ZrTa2Ga4 (I4/mmm) / DFT-r2SCAN / interband ε2 (0.5 eV): 60 / interband ε2 (0.75 eV): 49 / interband ε2 (1 eV): 33 / interband ε2 (1.25 eV): 29 / interband ε2 (1.5 eV): 28 / interband ε2 (2 eV): 18
TlCuO2 (No. 166) / DFT-r2SCAN / energy of formation: -0.66 eV/atom